orthorhombic MnRuAs2(011) slab [Pmn21, orthorhombic]; r2SCAN; r2SCAN-calculated adsorption energy E_ads for CO -1.852 eV
tetragonal Ru8Al3Ge4Si3(001) slab [P4/nmm, tetragonal]; r2SCAN; r2SCAN-calculated adsorption energy E_ads for CO -0.44 eV